DFT results

Formula  Functional  Theoretical Eg,dir − Eg,fund (OT hybrid functional) [eV]  Tuned SR EXX fraction [%]  Quadratic spread of the Wannier function used to tune the functional [Å²]
brookite (titanium dioxide)  an optimally tuned hybrid (PBE-based)  0.00  21.2  1.10